[SevenNet-0 (machine-learned potential)] NaFe2BiO6 (space group R3) (remark: doubtful: it relaxed to a cell whose proportions differ from the given one's by over 8%): unit cell volume (hexagonal axes) = 365.5 Å³, number of formula units Z = 3
[SevenNet-0 (machine-learned potential)] TiAlO3 (space group Pnma): unit cell volume (20 atoms) = 185.0 Å³, volume per atom = 9.248 Å³
[r2SCAN+rVV10] BaHgS2 (space group Pmc21): volume of the unit cell = 444.5 Å³, number of atoms in the cell = 16
[LDA] CdSnO2 (space group P4mm): unit cell volume (Z = 1) = 64.43 Å³
[rev-vdW-DF2] Ag2CdTiS2Te2 (space group Fmm2): unit cell volume = 895.0 Å³, number of formula units Z = 4
[PBEsol] TaGaP (space group P-62m): cell volume V = 138.5 Å³, number of formula units Z = 3
[r²SCAN] MgHg3S4 (space group Pm): unit cell volume = 201.7 Å³, number of atoms in the cell = 8, volume per atom = 25.21 Å³
[PBE] TiPd (space group R-3m): volume of the conventional unit cell (hexagonal axes) = 95.49 Å³, number of atoms in the cell = 6
[r²SCAN] LaAu3Zn5 (space group Pnma): unit cell volume (36 atoms) = 658.4 Å³, volume per atom = 18.29 Å³
[r²SCAN] Ti2NbB4 (space group Immm): unit cell volume = 139.0 Å³, number of atoms in the cell = 14
[r²SCAN] LiW2BO8 (space group Pnn2): cell volume = 286.8 Å³, number of formula units Z = 2
[PBE+D3(BJ)] Tl2Ga2SSe3 (space group P3m1): cell volume = 213.8 Å³, number of formula units Z = 1, volume per atom = 26.73 Å³